{"formula": "MnF2·2H2O", "sg": "C2/m", "xc": "r2SCAN+U+rVV10", "V_zz at the F nucleus [×10²¹ V/m²]": -2.52, "EFG asymmetry (F)": 0.88}
{"formula": "C7H14Ag2N4S2", "sg": "P-1", "xc": "r2SCAN+rVV10", "C45 [GPa]": 3.9, "C46 [GPa]": -3.1, "C56 [GPa]": -2.8}
{"formula": "C20H24CdCl2N8", "sg": "P-1", "xc": "r2SCAN+rVV10", "hull distance [meV per atom]": 166, "E_coh [eV atom⁻¹]": 4.73, "mass per unit volume [g/cc]": 1.67}
{"formula": "spinel ZnSc2S4", "case": "substitutional N impurity at the S site (N_S)", "xc": "r2SCAN with HSE06 band edges", "transition level (+1/−1) above E_v [eV]": 0.23, "transition level (+1/−1) below E_c [eV]": 1.34}
{"formula": "HgCdTeS", "sg": "R3m", "case": "F interstitial (F_i)", "xc": "a hydrogen-like model (on r2SCAN+rVV10's band mass)", "remark": "a hydrogen-like estimate", "acceptor ionization energy ΔE_A from the valence band edge [eV]": 0.05, "depth of the deepest CTL from the closest band edge [eV]": 0.05}
{"formula": "CoAlGe", "sg": "Pnma", "xc": "PBEsol+DMFT at 600 K with a fixed double counting, paramagnetic", "charge gap of the paramagnetic DMFT solution [eV]": 0.0, "correlation-induced mass enhancement calculated with DMFT": 1.24, "Sommerfeld parameter γ per f.u. in dynamical mean-field theory (DMFT) [mJ/(mol K²)]": 5.8, "highest DMFT-calculated instantaneous local moment along the quantization axis [Bohr magnetons]": 1.33, "max. long-lived local moment m_z (DMFT, PM phase) [Bohr magnetons]": 0.12}
{"formula": "spinel Li2NiGe3O8", "xc": "r2SCAN+U", "remark": "without LO-TO splitting", "highest Γ-point phonon frequency [cm⁻¹]": 704}
{"formula": "Ra2CaPoO6", "sg": "Fm-3m", "xc": "r²SCAN", "hull distance [meV per atom]": 0.0, "E_coh [eV atom⁻¹]": 4.76, "mass per unit volume [g/cc]": 8.09, "formation energy with SOC [eV atom⁻¹]": -2.260}
{"formula": "Y3Cu2B2N3", "sg": "I4/mmm", "xc": "r²SCAN", "Y 4d orbital occupancy per atom": 1.6, "occupied Y 4d band center relative to the Fermi level [eV]": -3.45, "Cu 3d orbital occupancy per atom": 9.6, "occupied Cu 3d band center relative to the Fermi level [eV]": -3.77, "B 2p orbital occupancy per atom": 2.4, "occupied B 2p band center relative to the Fermi level [eV]": -4.46}
{"formula": "Bi8S3", "sg": "R-3m", "case": "(0001) surface", "xc": "r²SCAN", "remark": "on (0001), next to Bi and S", "dissociative adsorption barrier of gas-phase H2 (r2SCAN) [eV]": 0.829, "transition-state energy E_TS for dissociative adsorption of H2 (r²SCAN) [eV]": 0.83}
{"formula": "single-layer HfSe2 on a TaN (100) electrode", "xc": "r2SCAN+rVV10", "work of adhesion W_adh for rigid separation [J m-2]": 1.467, "interlayer distance [Å]": 2.692, "contact work function [eV]": 3.129, "change in vacuum level upon adsorption of the 2D material [eV]": 1.642}
{"formula": "LaY2ScSe6", "sg": "R3", "case": "electrons", "xc": "r2SCAN + SOC", "Seebeck coefficient at 900 K and a carrier concentration of 1e+18 cm⁻³ [μV K⁻¹]": -803, "Seebeck coefficient at 900 K and a carrier concentration of 1e+19 cm⁻³ [μV K⁻¹]": -605, "Seebeck coefficient at 900 K and a carrier concentration of 1e+20 cm⁻³ [μV K⁻¹]": -407, "Seebeck coefficient at 900 K and a carrier concentration of 1e+21 cm⁻³ [μV K⁻¹]": -210}
{"formula": "BaSrAg4Ge2Si2", "sg": "Amm2", "case": "(001) plane strained biaxially by +4.5%", "xc": "SevenNet-l3i5 (machine-learned potential)", "lowest zone-center optical phonon frequency (negative if imaginary) [cm⁻¹]": 37.02}
{"formula": "Cd2TeS", "sg": "I-42d", "case": "valence-band holes", "xc": "HSE06 + SOC", "Seebeck coefficient at 600 K and a carrier concentration of 1e+18 cm⁻³ [μV K⁻¹]": 584, "Seebeck coefficient at 600 K and a carrier concentration of 1e+19 cm⁻³ [μV K⁻¹]": 390, "Seebeck coefficient at 600 K and a carrier concentration of 1e+20 cm⁻³ [μV K⁻¹]": 216, "Seebeck coefficient at 600 K and a carrier concentration of 1e+21 cm⁻³ [μV K⁻¹]": 88}
{"formula": "Sn3W(PO4)6", "sg": "R3", "case": "at 300 K", "xc": "r²SCAN", "ω at 50% κ_ph accumulation (100 nm grains) [cm⁻¹]": 64}
{"formula": "C40H18F10O8", "sg": "P-1", "xc": "r2SCAN+rVV10", "mean Bader effective charge Q_B of C [e]": 0.35, "mean Bader effective charge Q_B of H [e]": 0.10, "mean Bader effective charge Q_B of O [e]": -1.16, "mean Bader effective charge Q_B of F [e]": -0.67}
{"formula": "yttrium oxide bromide (YOBr)", "sg": "R-3m", "xc": "MS-B86bl", "hole effective mass m_h* harmonically averaged over directions [mₑ]": 3.031}
{"formula": "Zn4SeTe3", "sg": "Amm2", "xc": "AM05", "electron band mass [mₑ]": 0.09}
{"formula": "Fm-3m CaF2(111) on P63/m Si3N4(0001)", "xc": "r2SCAN+rVV10", "work of interfacial separation [J m-2]": 1.92, "minimum atom–atom distance between film and substrate [Å]": 1.70, "interface dipole potential [eV]": -2.15}
{"formula": "BaAgSb", "sg": "P63/mmc", "case": "vacancy on the Ba sublattice (V_Ba), under the most favorable growth conditions for the defect", "xc": "r2SCAN+rVV10 with HSE06 band edges", "defect formation energy of the 0 charge state for E_F at the valence band edge [eV]": 1.26, "defect formation energy of the -1 charge state for E_F at the valence band edge [eV]": 1.26, "defect formation energy of the -2 charge state for E_F at the valence band edge [eV]": 1.29}
{"formula": "Ca3Ni2PdPt6", "sg": "R-3m", "xc": "r²SCAN", "Ni–Pt nearest-neighbor distance [Å]": 2.52, "Pd–Pt nearest-neighbor distance [Å]": 2.72, "Ca–Ni nearest-neighbor distance [Å]": 3.09, "Ca–Pt nearest-neighbor distance [Å]": 3.09}
{"formula": "Mg8Rh2Au", "sg": "C2/m", "xc": "r²SCAN", "electronic density of states N(E_F) with SO coupling [per eV per atom]": 0.33}
{"formula": "Hf(Se2O5)(SeO4)", "sg": "Cc", "xc": "r²SCAN", "formation energy per atom [eV atom⁻¹]": -1.39}
{"formula": "Sc3PdZn3Ge2", "sg": "P-62m", "xc": "r²SCAN", "V_zz at the Sc nucleus [×10²¹ V/m²]": 1.13, "EFG asymmetry (Sc)": 0.33, "magnitude of the Sc quadrupole coupling constant [MHz]": 6.01, "highest-frequency Sc NQR line [MHz]": 1.27, "V_zz at the Pd nucleus [×10²¹ V/m²]": 0.94, "EFG asymmetry (Pd)": 0.00}
{"formula": "Cu2GaSnTe4", "sg": "I-42m", "xc": "r2SCAN+rVV10", "magnitude of the Ga quadrupole coupling constant [MHz]": 8.80, "highest-frequency Ga NQR line [MHz]": 4.40, "V_zz at the Sn nucleus [×10²¹ V/m²]": 0.94, "EFG asymmetry (Sn)": 0.00, "V_zz at the Te nucleus [×10²¹ V/m²]": -25.3, "EFG asymmetry (Te)": 0.75}
{"formula": "monolayer MoSe2 on Pd(111)", "xc": "r2SCAN+rVV10", "work of adhesion W_adh for rigid separation [J m-2]": 1.291, "interlayer distance [Å]": 2.393, "contact work function [eV]": 5.332, "change in vacuum level upon adsorption of the 2D material [eV]": -0.533}
{"formula": "Cd8SbAsP2I4", "sg": "P1", "xc": "r2SCAN+rVV10", "volume [Å3/atom]": 33.3}
{"formula": "Bi2Se2S", "sg": "R-3m", "xc": "r2SCAN + SOC", "remark": "The undoped crystal's own electrons and holes change the coefficient by 10 μV/K or more up to 10¹⁸ per cm³ at 300 K, up to 10¹⁹ at 600 K and up to 10²⁰ at 900 K, and the second set's often at heavier doping and lower temperature too. Those values, of which some even have their sign reversed, hang on the gap, and on giving electrons and holes the same relaxation time. r2SCAN usually makes a gap too narrow. HSE06 gives these bands a gap of 0.13 eV", "undoped Seebeck coefficient at 300 K [μV K⁻¹]": -52}
{"formula": "CoIr8", "sg": "I4/mmm", "xc": "r²SCAN", "ρλ along the worst axis [×10⁻¹⁶ Ω m²]": 9.28}
{"formula": "YPSe3S", "sg": "P-1", "case": "H interstitial (H_i)", "xc": "r2SCAN+rVV10 with HSE06 band edges", "remark": "further charges may be stable", "transition level (+1/−1) above E_v [eV]": 1.54, "transition level (+1/−1) below E_c [eV]": 0.60}
{"formula": "LaPdPb", "sg": "P-62m", "xc": "r²SCAN", "electronic density of states N(E_F) with SO coupling [per eV per atom]": 0.32}
{"formula": "SnV4O12 (001) surface", "sg": "C2", "case": "O-terminated, with half a plane of V and O beneath, from the bulk band edges", "xc": "HSE", "surface ionization potential (IP) [eV]": 9.84}